DFT results

| Formula | Space group | Theory | Result |
|---|---|---|---|
| IrCu3 | R-3m | DFT (r2SCAN) | root-mean-square Fermi velocity 6.45 10⁵ m/s; plasma frequency along a 7.05 eV; plasma frequency along b 7.05 eV; plasma frequency along c 5.64 eV |
| Gd3CmZr4O14 | R-3m | DFT (r2SCAN) | electrons per atom (filled shells, Gd 5d) 1.1; band centre from the valence band top (filled shells, Gd 5d) -3.29 eV; electrons per atom (filled shells, Gd 4f) 7.1; band centre from the valence band top (filled shells, Gd 4f) -3.34 eV; electrons per atom (filled shells, Cm 6d) 1.1; band centre from the valence band top (filled shells, Cm 6d) -3.35 eV |